{"formula": "NdCu2Si2", "sg": "I4/mmm", "xc": "r2SCAN meta-GGA", "elastic tensor component C11 [GPa]": 222, "elastic tensor component C12 [GPa]": 53.3, "elastic tensor component C13 [GPa]": 80.3, "elastic tensor component C33 [GPa]": 205, "elastic tensor component C44 [GPa]": 95.7, "elastic tensor component C66 [GPa]": 69.8}
{"formula": "PtSiS", "sg": "Pca21", "xc": "r2SCAN meta-GGA", "elastic tensor component C11 [GPa]": 325, "elastic tensor component C12 [GPa]": 76.4, "elastic tensor component C13 [GPa]": 75.3, "elastic tensor component C22 [GPa]": 305, "elastic tensor component C23 [GPa]": 68.9, "elastic tensor component C33 [GPa]": 336}
{"formula": "rhombohedral LaNi9Zr2", "sg": "R-3m", "xc": "r2SCAN meta-GGA", "elastic tensor component C11 [GPa]": 259, "elastic tensor component C12 [GPa]": 128, "elastic tensor component C13 [GPa]": 111, "elastic tensor component C33 [GPa]": 279, "elastic tensor component C44 [GPa]": 58.1, "elastic tensor component C14 [GPa]": 10.6}
{"formula": "triclinic C26H6F10N2", "sg": "P-1", "xc": "r2SCAN+rVV10", "elastic tensor component C11 [GPa]": 19.8, "elastic tensor component C12 [GPa]": 10.2, "elastic tensor component C13 [GPa]": 13.9, "elastic tensor component C22 [GPa]": 15.6, "elastic tensor component C23 [GPa]": 13.8, "elastic tensor component C33 [GPa]": 67.4}
{"formula": "tetragonal Ga4IrNi3", "sg": "I4/mmm", "xc": "r2SCAN meta-GGA", "elastic tensor component C11 [GPa]": 279, "elastic tensor component C12 [GPa]": 111, "elastic tensor component C13 [GPa]": 171, "elastic tensor component C33 [GPa]": 216, "elastic tensor component C44 [GPa]": 91.7, "elastic tensor component C66 [GPa]": 26.9}
{"formula": "Zn4SeS3", "sg": "R3m", "xc": "r2SCAN meta-GGA", "elastic tensor component C11 [GPa]": 129, "elastic tensor component C12 [GPa]": 51.7, "elastic tensor component C13 [GPa]": 43.2, "elastic tensor component C33 [GPa]": 139, "elastic tensor component C44 [GPa]": 29.5, "elastic tensor component C14 [GPa]": 12.6}
{"formula": "orthorhombic B7FeTa3", "sg": "Cmcm", "xc": "r2SCAN meta-GGA", "elastic tensor component C11 [GPa]": 597, "elastic tensor component C12 [GPa]": 157, "elastic tensor component C13 [GPa]": 169, "elastic tensor component C22 [GPa]": 622, "elastic tensor component C23 [GPa]": 183, "elastic tensor component C33 [GPa]": 586}
{"formula": "monoclinic CaGa2MoO6", "sg": "C2/c", "xc": "r2SCAN+U", "elastic tensor component C44 [GPa]": 75.8, "elastic tensor component C55 [GPa]": 63.9, "elastic tensor component C66 [GPa]": 27.2, "elastic tensor component C15 [GPa]": -2.1, "elastic tensor component C25 [GPa]": 2.6, "elastic tensor component C35 [GPa]": 0.6}
{"formula": "tetragonal AlGePt5", "sg": "P4/mmm", "xc": "r2SCAN meta-GGA", "elastic tensor component C11 [GPa]": 309, "elastic tensor component C12 [GPa]": 200, "elastic tensor component C13 [GPa]": 170, "elastic tensor component C33 [GPa]": 305, "elastic tensor component C44 [GPa]": 97.8, "elastic tensor component C66 [GPa]": 118}
{"formula": "Fe4AlGe", "sg": "Pmc21", "xc": "r2SCAN meta-GGA", "elastic tensor component C11 [GPa]": 223, "elastic tensor component C12 [GPa]": 129, "elastic tensor component C13 [GPa]": 97.0, "elastic tensor component C22 [GPa]": 291, "elastic tensor component C23 [GPa]": 45.1, "elastic tensor component C33 [GPa]": 294}
{"formula": "BaCdAsF", "sg": "P4/nmm", "xc": "r2SCAN meta-GGA", "elastic tensor component C11 [GPa]": 106, "elastic tensor component C12 [GPa]": 21.7, "elastic tensor component C13 [GPa]": 34.0, "elastic tensor component C33 [GPa]": 61.8, "elastic tensor component C44 [GPa]": 29.8, "elastic tensor component C66 [GPa]": 22.2}
{"formula": "tetragonal Cu2HfZr", "sg": "P4/mmm", "xc": "r2SCAN meta-GGA", "elastic tensor component C11 [GPa]": 177, "elastic tensor component C12 [GPa]": 108, "elastic tensor component C13 [GPa]": 103, "elastic tensor component C33 [GPa]": 180, "elastic tensor component C44 [GPa]": 50.5, "elastic tensor component C66 [GPa]": 52.2}